Simulation summary

compound & space group & method & remark & result \\
\hline
KPb$_4$V$_3$O$_{12}$ & P$\bar{3}$, No. 147 & HSE06 & - & unit cell volume (40 atoms) 674.8 Å³ \\
Ti2NiAl3 & P63/mmc & EAM (force field) & doubtful: it relaxed to a cell whose proportions differ from the given one's by over 8% & unit cell volume 191.6 Å³; number of formula units Z 2 \\
zinc-blende germanium carbide & - & r²SCAN & - & cell volume V 95.28 Å³; number of formula units Z 4; volume per atom 11.91 Å³ \\
titanium tritelluride & P2$_1$/m, No. 11 & r2SCAN+rVV10 & - & cell volume V 218.0 Å³; number of atoms in the cell 8 \\